formula	symmetry	theory	result
Co3AgCu4	P2/m	PET-OMat-S (machine-learned potential)	conventional cell volume 98.05 Å³; number of atoms in the cell 8
Al3InP2Sb2	Cm	r2SCAN+SOC	conventional cell volume (16 atoms) 413.6 Å³
Au4PdIn2Sn	Pmm2	DFT-PBE	conventional cell volume 166.4 Å³; number of formula units Z 1; volume per atom 20.80 Å³
Pd5Pt	P4/mmm	MACE-MPA-0 (machine-learned potential)	conventional cell volume (Z = 1) 92.90 Å³; volume per atom 15.48 Å³
Co7Pt3	C2/m	SevenNet-0 (machine-learned potential)	conventional cell volume (Z = 2) 250.4 Å³
Ti4AlGeN2	P-6m2	DFT-PBEsol	conventional cell volume (8 atoms) 101.3 Å³; volume per atom 12.66 Å³
CaLiScIn	F-43m	HSE12s+SOC	conventional cell volume (16 atoms) 398.8 Å³
HgGaAlS3Se	P1	DFT-PBEsol	conventional cell volume (7 atoms) 160.5 Å³
C3H3S2Cl	Cmcm	r2SCAN+D4	conventional cell volume (Z = 4) 559.1 Å³
Hf2NiPd	C2/m	DFT-r2SCAN	conventional cell volume 276.0 Å³; number of atoms in the cell 16
TiWP4	Cm	DFT-r2SCAN	conventional cell volume 180.4 Å³; number of atoms in the cell 12; volume per atom 15.03 Å³
V2Au3P3	C2/m	r2SCAN+rVV10	conventional cell volume (160 atoms) 2418 Å³
AgMgBeAlTe4	Pc	r2SCAN+rVV10	conventional cell volume 461.0 Å³; number of formula units Z 2; volume per atom 28.81 Å³
K2Ir3Ge3	Cmcm	DFT-r2SCAN	conventional cell volume (Z = 4) 728.6 Å³
Cs2PdH4	P42/mnm	SevenNet-l3i5 (machine-learned potential)	conventional cell volume (Z = 2) 366.2 Å³; volume per atom 26.16 Å³
orthorhombic dicobalt silicide	-	DFT-PBE	conventional cell volume (12 atoms) 127.4 Å³
BaCa2Zn2Cd2	R-3m	DFT-PBEsol	conventional cell volume (hexagonal axes, 21 atoms) 602.4 Å³
AuInTe2	R-3m	DFT-PBE	conventional cell volume (hexagonal axes, Z = 3) 329.9 Å³
AgNiSbS3	P212121	DFT-r2SCAN	conventional cell volume 510.7 Å³; number of atoms in the cell 24; volume per atom 21.28 Å³
bcc indium metal	-	DFT-r2SCAN	conventional cell volume (2 atoms) 52.76 Å³
Na2CdSnTe4	I-4	DFT-PBEsol	conventional cell volume (Z = 2) 597.3 Å³
Ba3Ti4Cr2O15	C2	PBE+U	conventional cell volume 617.3 Å³; number of atoms in the cell 48
N4IBr3Cl4	P-1	PET-OMat-S+D3(BJ) (machine-learned potential)	conventional cell volume (12 atoms) 346.9 Å³
LaScNi2As2	P-3m1	DFT-r2SCAN	conventional cell volume (Z = 1) 107.8 Å³